DFT results

[GGA-PBE] Sc2Pt3Sn3 [P63/mcm]: volume of the unit cell (Z = 2) = 334.1 Å³
[rev-vdW-DF2] Hf4ZrC5 [Immm]: volume of the unit cell = 250.7 Å³, number of formula units Z = 2
[r²SCAN] MoTiN2 [P-3m1, trigonal]: volume of the unit cell (Z = 1) = 39.31 Å³, volume per atom = 9.828 Å³
[r2SCAN+U] CoThI4Br2 [C2]: volume of the unit cell (16 atoms) = 660.6 Å³
[PET-OMat-S (machine-learned potential)] Co2YGe2 [I4/mmm, tetragonal]: volume of the unit cell = 158.8 Å³, number of formula units Z = 2
[LDA] Bi2S3 (bismuth sulfide) [R-3c, rhombohedral]: volume of the unit cell (hexagonal axes) = 801.6 Å³, number of formula units Z = 6
[GGA-PBEsol] ZrTi2TaN4 [P2/m]: volume of the unit cell (Z = 1) = 81.72 Å³
[vdW-DF2] Sc6SbAs3Se2 [C2, monoclinic]: volume of the unit cell (Z = 2) = 552.7 Å³